Li5RhO4 (space group No. 12) by HSE06 → largest spin moment on one atom 1.503 μB
AgMnInTe3 (space group No. 1), (100) biaxial strain, ε = -1.5% by r2SCANh → largest spin moment on one atom 4.418 μB
K2VBr6(001) slab (space group No. 12), film 11.8 angstroms in thickness by HSE06 → largest spin moment on one atom 1.063 μB
Ba2RuAlO6 (space group No. 166), neutral barium vacancy (site 1 of 2), supercell size: 40 atoms by r²SCAN (remark: not the ground state) → largest spin moment on one atom 1.599 μB
Cs2PuCl6 (cesium hexachloroplutonate(IV)) (space group No. 164) by HSE06 → largest spin moment on one atom 4.244 μB
Pu2SOF2 (space group P-4m2), P-4m2 order with 67% unlike pairs by GGA-PBEsol → largest spin moment on one atom 4.468 μB, energy relative to the P-4m2 order with 33% unlike pairs -107.4 meV/atom
CrTi2Te4(110) slab (space group No. 12), film 3.6 angstroms in thickness by TASK → largest spin moment on one atom 4.074 μB
TiMn2O6(10-10) slab (space group No. 162), film 4.1 angstroms in thickness by PBEsol+U (remark: not the ground state) → largest spin moment on one atom 3.279 μB
MnZnS2 (space group P3m1), spins ferromagnetic by LDA → largest spin moment on one atom 4.152 μB
MnTe2S6 (space group No. 12) by rVV10 → largest spin moment on one atom 2.753 μB
TbSeO3Cl(010) slab (space group No. 62), film 3.5 angstroms in thickness by HSE06 → largest spin moment on one atom 5.872 μB
Ba3HfMn2O9 (space group P-3m1) by r²SCAN → largest spin moment on one atom 2.762 μB
MnCN2 (manganese(II) carbodiimide) (space group No. 166) by r2SCAN+rVV10 → largest spin moment on one atom 4.326 μB
Rb5RhSO2 (space group No. 123) by DD-r2SCANH → largest spin moment on one atom 1.540 μB